stibioclaudetite (SbAsO3) (space group P21/c) / derived from diffusion Monte Carlo on cohesion (with LDA's fixed nodes) and from the RPA on formation and cohesion (on r²SCAN's orbitals) / amount by which the random phase approximation underestimates the cohesive energy 0.09 eV atom⁻¹